First-principles data

Calculations on monoclinic BS2F3 (space group C2/c, #15) with HSE06 yield a calculated smallest direct gap of 3.37 eV and a calculated energy gap including spin-orbit interaction of 3.37 eV. With r2SCAN, we obtain for rhombohedral YZnAsO (space group R-3m, #166) an atomic volume of 17 Å³ per atom.